r2SCAN predicts that tetragonal Cu$_{8}$ZnBe$_{3}$O$_{16}$ [P$\bar{4}$m2] (remark: the magnetic order is undecided) has a largest atomic moment of 1.03 μB, a magnetisation of 0.74 T and a lead of parallel spins over the best other order of 1 meV per magnetic atom.
r2SCAN gives tetragonal VMnCo$_{4}$Ge$_{2}$ [P4/mmm] a largest atomic moment of 3.47 μB, a magnetisation of 1.00 T, a size of the spin polarisation at Fermi level of 100 % and a lead of parallel spins over the best other order of 18 meV per magnetic atom.